First-principles data

r2SCAN gives Zr2FeNiSb2 (R3m) a single-axis rms displacement u$_{rms}$ (Zr, 0 K) of 0.034 Å, a single-axis rms displacement u$_{rms}$ (Fe, 0 K) of 0.038 Å, a single-axis rms displacement u$_{rms}$ (Ni, 0 K) of 0.040 Å and a single-axis rms displacement u$_{rms}$ (Sb, 0 K) of 0.032 Å.